Computed values

According to r²SCAN+rVV10, ordered Rb0.75K0.25I in P2/c, #13 has a cell volume of 756.2 Å³ and a number of atoms in the cell of 16. At the r²SCAN+rVV10 level, Cl4Cs2I2Ir in I4/mmm, #139 shows a conventional cell volume of 570.1 Å³, a number of formula units Z of 2 and a volume per atom of 31.67 Å³. According to r²SCAN+rVV10, sodium tetrabromogallate in Pnma, #62 has a unit cell volume of 741.6 Å³ and a number of formula units Z of 4. According to r2SCAN, cubic antiperovskite Ca3GeO has a unit cell volume of 104.8 Å³ and a number of atoms in the cell of 5. At the r2SCAN level, intermetallic Ni2AuAl in P4/mmm, #123 shows a volume of the unit cell of 50.92 Å³, a number of formula units Z of 1 and a volume per atom of 12.73 Å³. According to r2SCAN, VFe14Al in Cmmm has a cell volume V of 381.1 Å³ and a number of atoms in the cell of 32. At the GAM level, the hafnium iron silicide HfFeSi in P4/nmm, #129 (remark: doubtful: it relaxed to a cell whose proportions differ from the given one's by over 8%) shows a volume of the conventional unit cell of 85.37 Å³, a number of atoms in the cell of 6 and a volume per atom of 14.23 Å³. According to r2SCAN, the barium zinc nitride Ba6Zn2N in P21/c, #14 has a volume of the conventional unit cell of 728.5 Å³ and a number of formula units Z of 2. At the SevenNet-0 (machine-learned potential) level, the strontium hafnium ruthenium oxide Sr2HfRuO6 in I4/m, #87 shows a unit-cell volume (Z = 2) of 264.6 Å³. At the r2SCAN level, the zirconium aluminum silicide ZrAl2Si in I4/mmm, #139 shows a cell volume V (Z = 2) of 133.4 Å³ and a volume per atom of 16.67 Å³. At the r2SCAN level, AlPdPt2Ti3Zn2 in Amm2, #38 shows a conventional cell volume (Z = 2) of 271.1 Å³. According to r2SCAN, intermetallic Mn5Pd in Cmmm, #65 has a unit cell volume of 174.7 Å³ and a number of formula units Z of 2. According to rev-vdW-DF2, Cl2GeLa2 in R-3m, #166 has a cell volume V (hexagonal axes, Z = 3) of 455.3 Å³. At the SevenNet-0 (machine-learned potential) level, the barium calcium hafnium oxide BaCaHf2O6 in Pmm2, #25 shows a unit cell volume (10 atoms) of 144.2 Å³. According to r2SCAN, Ta3Fe5B2 in P4/mbm has a cell volume V of 226.8 Å³, a number of formula units Z of 2 and a volume per atom of 11.34 Å³. According to PBE, Pt in Fm-3m has a cell volume V of 62.41 Å³ and a number of atoms in the cell of 4. According to HSE06, Pb3BiV3O12 in Cc has a unit cell volume (Z = 4) of 1287 Å³. According to r²SCAN+U, the copper nickel manganese oxide CuNi7Mn2O10 in C2/m, #12 has a conventional cell volume (40 atoms) of 381.6 Å³ and a volume per atom of 9.540 Å³. At the r2SCAN level, LuIr2BeSi in I4mm shows a cell volume V of 152.3 Å³, a number of atoms in the cell of 10 and a volume per atom of 15.23 Å³. At the r2SCAN level, Ba2Au5Ga in I4mm shows a unit cell volume (16 atoms) of 433.0 Å³. At the r²SCAN+U+rVV10 level, ClFeHO in Cmc21, #36 shows a unit cell volume (Z = 4) of 206.7 Å³. According to optPBE-vdW, As4Ga2In3P in Imm2, #44 has a unit-cell volume of 538.3 Å³ and a number of formula units Z of 2. At the r²SCAN+rVV10 level, the zinc manganese tin nitride ZnMnSn2N4 in I-4, #82 shows a unit cell volume (Z = 2) of 219.5 Å³ and a volume per atom of 13.72 Å³. According to PET-OMAD-S (machine-learned potential), the strontium calcium cadmium phosphide SrCaCd4P4 in C2/m, #12 has a volume of the conventional unit cell of 448.2 Å³ and a number of atoms in the cell of 20. According to MACE-MPA-0 (machine-learned potential), intermetallic Mg3IrNi2In3 in P-62m, #189 has a volume of the unit cell (Z = 1) of 158.5 Å³. According to r²SCAN+rVV10, GeAsTe in P-3m1 has a unit-cell volume of 154.2 Å³ and a number of atoms in the cell of 6. According to SevenNet-0+D3(BJ) (machine-learned potential), Ba4BiO10Sb3 in P1, #1 has a unit cell volume of 324.8 Å³, a number of formula units Z of 1 and a volume per atom of 18.04 Å³. According to r2SCAN, Al2Ga2O8Si in Cm, #8 has a cell volume V (Z = 2) of 260.3 Å³ and a volume per atom of 10.01 Å³. At the PET-MAD-S 1.6+D3(BJ) (machine-learned potential) level, At2ClLu in R3m, #160 shows a unit cell volume (hexagonal axes, 12 atoms) of 420.9 Å³. At the PBEsol level, ordered Hg0.5Zn0.5Te in P3m1, #156 shows a conventional cell volume of 124.0 Å³ and a number of atoms in the cell of 4. At the PBEsol level, intermetallic Hf2Fe2In in P4/mbm, #127 shows a unit cell volume of 165.6 Å³ and a number of atoms in the cell of 10. According to r²SCAN+rVV10, C8H7Cl4N2O2 in P21/m, #11 has a unit cell volume (46 atoms) of 527.2 Å³.